DFT results

| Compound | Space group | Theory | Result |
|---|---|---|---|
| orthorhombic NiCo3V12 | Pmmm | r²SCAN | bulk resistivity times mean free path along the axis where the product is largest 17.6 ×10⁻¹⁶ Ω m² |
| Rh2CoGa | P4/mmm | r²SCAN | bulk resistivity times mean free path along the axis where the product is largest 13.5 ×10⁻¹⁶ Ω m²; transport spin polarisation 13 % |
| monoclinic CuPd2Sr6 | C2/m | r2SCAN+rVV10 | bulk resistivity times mean free path along the axis where the product is largest 35.8 ×10⁻¹⁶ Ω m² |
| tetragonal BiIn3Pd4Sr2 | P-4m2 | r²SCAN | bulk resistivity times mean free path along the axis where the product is largest 48.6 ×10⁻¹⁶ Ω m² |
| tetragonal Pt12Y3Sb | P4/mmm | r²SCAN | bulk resistivity times mean free path along the axis where the product is largest 27.9 ×10⁻¹⁶ Ω m² |
| trigonal Mn2Se3S | P-3m1 | r2SCAN+rVV10 | bulk resistivity times mean free path along the axis where the product is largest 46.2 ×10⁻¹⁶ Ω m²; transport spin polarisation 84 % |
| tetragonal Cu2AgAsTe4 | I-42m | r2SCAN+rVV10 | bulk resistivity times mean free path along the axis where the product is largest 107 ×10⁻¹⁶ Ω m² |
| tetragonal Au3PdSr2As4 | P-4m2 | r²SCAN | bulk resistivity times mean free path along the axis where the product is largest 37.9 ×10⁻¹⁶ Ω m² |